Simulation summary

Formula; Space group; Functional; Result
MgCo4O5; I-4; rigid-ion Morse (force field); "conventional cell volume 240.7 Å³; number of atoms in the cell 20"
MgCo6Si4Ge2; P3m1; DFT (PBEsol); cell volume V (13 atoms) 155.0 Å³
In2PAs; R3m; DFT (PBE); "volume of the conventional unit cell (hexagonal axes) 335.6 Å³; number of atoms in the cell 12; volume per atom 27.97 Å³"
NiSi2; Fm-3m; DFT (PBEsol); "unit cell volume 156.5 Å³; number of formula units Z 4"
wurtzite-stannite Cu2CdSiSe4; -; DFT (PBEsol); "unit cell volume 352.1 Å³; number of formula units Z 2"
Al5P3As2; R3m; MACE-MPA-0 (machine-learned potential); unit cell volume (hexagonal axes, 30 atoms) 651.3 Å³
AgBeSiP5; I-4; HSEsol; "unit cell volume 278.6 Å³; number of formula units Z 2"
Pt4Al; I4/m; hybrid DFT (HSE06); "volume of the unit cell 149.1 Å³; number of formula units Z 2; volume per atom 14.91 Å³"
PrOs3B2; P6/mmm; DFT (PBE); volume of the conventional unit cell (Z = 1) 83.58 Å³
PbSe; Cmcm; DFT-LDA; "conventional cell volume (8 atoms) 212.3 Å³; volume per atom 26.54 Å³"
Ba3Hf2PbO9; P-3m1; DFT-LDA; "cell volume V (15 atoms) 215.5 Å³; volume per atom 14.37 Å³"
La2NiSn; Pnma; MACE-MPA-0 (machine-learned potential); cell volume (16 atoms) 452.1 Å³